Y2TaTe5 in P-1 by r²SCAN+rVV10 → volume of the conventional unit cell (64 atoms) 2049 Å³
Cd3As2 in Ia-3 by r²SCAN+rVV10 → volume of the unit cell 2041 Å³, number of atoms in the cell 80
Cs4CrSe4 in I-42m by DFT (LDA) → volume of the unit cell 659.3 Å³, number of formula units Z 2
wurtzite MgTe in P63mc by DFT (LDA) → conventional cell volume 130.0 Å³, number of atoms in the cell 4
LaNi2Sn2 in P4/nmm by r²SCAN+rVV10 → unit cell volume 200.5 Å³, number of formula units Z 2
CaIrIn2 in Pnma by DFT-r2SCAN → conventional cell volume (Z = 8) 717.8 Å³
CsKAgSb in P21/m by r²SCAN+D3(BJ)+SOC → volume of the unit cell 294.5 Å³, number of formula units Z 2
Sb2S2Se in Immm by PBEsol+D3(BJ) → volume of the unit cell 248.4 Å³, number of formula units Z 2